compound  symmetry  functional  remark  longitudinal wave velocity [km/s]  speed of sound (transverse waves) [km/s]  mean sound speed [km/s]  Debye temperature TD [K]  κL,min [W/m·K]
orthorhombic Ga3PdLa2  Fmmm, no. 69  r²SCAN  metallic, and in good metals electrons carry most of the heat  3.74  1.70  1.92  200  0.48
Sr2Cu4SnSb3  P-4m2  r²SCAN  metallic, and in good metals electrons carry most of the heat  3.84  1.92  2.15  228  0.54